First-principles data

r2SCAN meta-GGA predicts that the A-site-ordered perovskite EuCu3Fe4O12(1 1 0) surface has a γ_surf of 1.11 J/m2.
r2SCAN meta-GGA gives the C40 HfSn2(0001) surface a γ_surf of 1.30 J/m2.
r2SCAN meta-GGA predicts that the (1 1 0) facet of CaScO(BO3) (space group Pnma, orthorhombic) (terminated by a half-occupied layer of O over O) has a γ_surf of 0.89 J/m2.
r2SCAN meta-GGA gives the NiAs-type IrSn(10-11) surface (terminated by a half-occupied layer of Ir over Sn) a γ_surf of 1.62 J/m2.
DFT (PBEsol) gives the (110) surface of CoPtSi (space group F-43m) (9.6 Å film) a γ_surf of 2.17 J/m2.
WC predicts that the (10-10) facet of Ti-Pd-In compound Ti3Pd4In2 (space group P-3m1, trigonal) (15.4 Å film) (remark: doubtful: it includes the strain energy of another functional's geometry) has a γ_surf of 1.74 J/m2.
r2SCAN meta-GGA predicts that the (10-11) facet of strontium ruthenium oxide (SrRuO3) (space group R-3c, rhombohedral) (terminated by a half-occupied layer of Ru over O) has a γ_surf of 1.50 J/m2.
DFT (PBEsol) gives the (1 1 0) facet of francium indium oxide (FrInO2) (space group I-42d, tetragonal) (6.7 Å film) a γ_surf of 0.69 J/m2.
r2SCAN meta-GGA predicts that the HfZrOs2Ir2Al2(1 1 3) surface (space group P-4m2, tetragonal) has a γ_surf of 2.74 J/m2.
r²SCAN+rVV10 gives the SeF6(10-17) surface (space group R-3, rhombohedral) a γ_surf of 0.11 J/m2.
r2SCAN meta-GGA gives the (1 0 0) facet of cerium palladium antimonide (CePdSb2) (space group P4/nmm, tetragonal) (terminated by CePdSb2 over CePdSb2) a γ_surf of 0.91 J/m2.
r2SCAN meta-GGA gives the (101) surface of Zr4CuAs (space group P4/mcc) (6.2 Å film) a γ_surf of 1.74 J/m2.
PET-OMAD-S (machine-learned potential) gives the (110) surface of chalcopyrite CuGaTe2 (space group I-42d) (8.5 Å film) a γ_surf of 0.36 J/m2.
r2SCAN meta-GGA predicts that the (0 3 1) facet of Ba-Ag-Cd compound Ba3Ag3Cd8 (space group Immm, orthorhombic) (remark: perhaps lowered by a distortion) has a γ_surf of 0.61 J/m2.
HSE06 hybrid DFT gives the (1 1 0) facet of La-Au-Cu compound La2AuCu (space group Pmn21, orthorhombic) (7.9 Å film) (remark: doubtful: it includes the strain energy of another functional's geometry) a γ_surf of 0.95 J/m2.
r2SCAN meta-GGA predicts that the (1 1 1) facet of Nb-Pt-Cu compound Nb6PtCu (space group Pm-3, cubic) has a γ_surf of 2.34 J/m2.
r2SCAN meta-GGA predicts that the (100) surface of Ca4As2S (space group I-42d) (remark: may be polar) has a γ_surf of 1.00 J/m2.
r2SCAN meta-GGA predicts that the (01-12) surface of Hf6Zn7 (space group R-3m) has a γ_surf of 1.90 J/m2.
r2SCAN meta-GGA predicts that the (1 3 0) facet of barium neodymium copper telluride (BaNdCuTe3) (space group Cmcm, orthorhombic) has a γ_surf of 0.35 J/m2.
r2SCAN meta-GGA gives the (001) surface of PdNiSn4 (space group P21/c) (10.2 Å film) a γ_surf of 0.47 J/m2.
r²SCAN+rVV10 predicts that the (31-1) surface of Y5S7 (space group C2/m) has a γ_surf of 0.82 J/m2.
r2SCAN meta-GGA predicts that the (001) surface of Ti3WGe4Sb4 (space group P4mm) has a γ_surf of 0.85 J/m2.
MEAM (force field) gives the (1 1 0) facet of V-Pd compound V2Pd5 (space group C2/c, monoclinic) (8.7 Å film) a γ_surf of 2.09 J/m2.
r2SCAN meta-GGA predicts that the GeSi9C10(11-20) surface (space group P3m1, trigonal) has a γ_surf of 3.05 J/m2.